crystal, space group, case, theory, remark, defect formation energy with EF halfway between the VBM and CBM [eV]
Cu10Te4S13, Cm, "Te vacancy, site 2a at 0.7 0 0.47, in the growth that favours it most", r2SCAN with HSE06 band edges, further charges may be stable, 1.09
burpalite (Na₂CaZrSi₂O₇F₂), -, "F vacancy (V_F), Wyckoff site 4e at 0.13, 0.61, 0.52, growth conditions giving the lowest defect formation energy", r2SCAN with HSE06 band edges, further charges may be stable, -0.30
HgGa4P4Se, R3m, "Hg vacancy, in the growth that favours it most", r2SCAN with HSE06 band edges, further charges may be stable, 0.35
wurtzite beryllium monoxide, P6₃mc, "N on the O site (N_O), at the defect's most favorable μ limit", r2SCAN with HSE06 band edges, -, 0.68
rhombohedral Al₄B₆O₁₅, R3, "B vacancy (V_B), 9b site (0.18, 0.04, 0.31), under growth conditions most favorable to the defect", r2SCAN with HSE06 band edges, -, 3.72
ZnBe3Se4, P-43m, "Li on Be's site, in the growth that favours it most", r2SCAN with HSE06 band edges, -, -0.34
monoclinic cesium tetraazidopalladate(II) (Cs₂Pd(N₃)₄), P2₁/c, "O on the N site (O_N), 4e (0.23, 0.52, 0.08), μi from equilibrium with the host's decomposition phases", r2SCAN with HSE06 band edges, -, 1.22
hexagonal zinc monoxide (ZnO), P6₃mc, "Pm on the Zn site (Pm_Zn), Wyckoff position 2b at (1/3, 2/3, 0.17), growth conditions that minimize the defect formation energy", r2SCAN with HSE06 band edges, -, -0.02
tetragonal rubidium metaperiodate (RbIO₄), I4₁/a, "Ba on the Rb site (Ba_Rb), in equilibrium with the host's decomposition products", r2SCAN with HSE06 band edges, further charges may be stable, -0.55
r-BS, R-3m, "S vacancy, in the growth that favours it most", r2SCAN+rVV10 with HSE06 band edges, -, 3.62
lonsdaleite elemental silicon, -, "Al substitutional (Al_Si), at the defect's most favorable μ limit", r2SCAN with HSE06 band edges, -, 0.61
C40 chromium disilicide, -, "N on the Si site (N_Si), at the defect's most favorable μ limit", r2SCAN with HSE06 band edges, further charges may be stable, 4.50
orthorhombic MgZnSe₂, Pmc2₁, "Tm on the Zn site (Tm_Zn), at the defect's most favorable μ limit", r2SCAN+rVV10 with HSE06 band edges, -, 0.74
rhombohedral Ba₃W₂O₉, R-3c, "N on the O site (N_O), 36f position, fractional coordinates -0.0, 0.16, 0.09, synthesis conditions most favouring the defect", r2SCAN with HSE06 band edges, further charges may be stable, 1.69
RuMo2Se4, P-1, "Sb on Se's site, site 2i at 0.12 0.28 0.88, in the growth that favours it most", r2SCAN with HSE06 band edges, -, 0.91
kyanite (Al₂SiO₅), -, "F on the O site (F_O), Wyckoff 2i, x = 0.32, y = 0.12, z = 0.32, growth conditions giving the defect its lowest formation energy", r2SCAN with HSE06 band edges, further charges may be stable, 0.66
monoclinic InSiSe₃, C2/m, "O on the Se site (O_Se), Wyckoff 4i, x = 0.42, y = 0, z = 0.76, growth conditions giving the defect its lowest formation energy", r2SCAN+rVV10 with HSE06 band edges, -, 1.53
monoclinic Be₂Ge₂As₃P, C2, "antisite As on the P sublattice (As_P), at the defect's most favorable μ limit", r2SCAN with HSE06 band edges, -, -0.02
Ca2LaNbO6, Pc, "Mg on La's site, in the growth that favours it most", r2SCAN with HSE06 band edges, -, 0.70
NaPr(SeO4)2, P-1, "Na on Pr's site, in equilibrium with the phases into which the crystal would decompose", r2SCAN with HSE06 band edges, further charges may be stable, 0.81
tetragonal barium ditelluride (BaTe₂), I4/mcm, "I on the Te site (I_Te), at the defect's most favorable μ limit", r2SCAN+rVV10 with HSE06 band edges, -, 1.23
triclinic Bi₄Ta₂O₁₁, P-1, "native Ta interstitial (Taᵢ), at the defect's most favorable μ limit", r2SCAN with HSE06 band edges, further charges may be stable, 3.46
orthorhombic TbErAg₂Se₄, Cmm2, "Mg on the Tb site (Mg_Tb), at the defect's most favorable μ limit", r2SCAN with HSE06 band edges, -, -0.11
AgMgGaSe3, Cm, "Mg on Ag's site, in the growth that favours it most", r2SCAN+rVV10 with HSE06 band edges, -, 0.26